First-principles data

According to r2SCAN+rVV10, the Si(110) (Fd-3m)/RuTe2(100) (Pa-3) interface, coincidence cell 2 has an ideal work of separation (W_sep) of 1.91 J/m^2, a smallest cross-interface atomic separation of 2.42 angstrom and an interface dipole potential step ΔV of 0.527 eV.

At the r2SCAN+rVV10 level, the CaCl2(110) (Pnnm)/KDyS2(10-14) (R-3m) interface shows an ideal work of separation (W_sep) of 0.585 J/m^2, a smallest cross-interface atomic separation of 2.84 angstrom and an interface dipole potential step ΔV of 1.68 eV.

According to r2SCAN+rVV10, the Ge(100) (Fd-3m)/BaSnO3(100) (Pm-3m) interface has an ideal work of separation (W_sep) of 1.86 J/m^2, a smallest cross-interface atomic separation of 1.95 angstrom and an interface dipole potential step ΔV of 0.513 eV.

At the r2SCAN+rVV10 level, the Li2S(110) (Fm-3m)/GaP(110) (F-43m) interface shows an ideal work of separation (W_sep) of 1.31 J/m^2, a smallest cross-interface atomic separation of 2.43 angstrom and an interface dipole potential step ΔV of -1.47 eV.

According to r2SCAN+rVV10, the TaS2(0001) (P63/mmc)/CaAg(001) (Cmcm) interface has an ideal work of separation (W_sep) of 2.07 J/m^2, a smallest cross-interface atomic separation of 2.62 angstrom and a ΔΦ (TaS2 relative to CaAg) of 2.91 eV.

According to r2SCAN+rVV10, the Sc2Si2O7(110) (C2/m)/Ba3W2O9(11-23) (R-3c) interface has an ideal work of separation (W_sep) of 0.925 J/m^2, a smallest cross-interface atomic separation of 2.02 angstrom and an interface dipole potential step ΔV of 0.798 eV.

At the r2SCAN+rVV10 level, the NaBr(100) (Fm-3m)/Cu2CdGeTe4(001) (I-42m) interface shows an ideal work of separation (W_sep) of 0.308 J/m^2, a smallest cross-interface atomic separation of 2.63 angstrom and an interface dipole potential step ΔV of -0.693 eV.

According to r2SCAN+rVV10, Fm-3m Rh(111) on R-3 ZnPdF6(01-12) (remark: this method failed a lab check: work of separation) has an ideal work of separation (W_sep) of 2.18 J/m^2.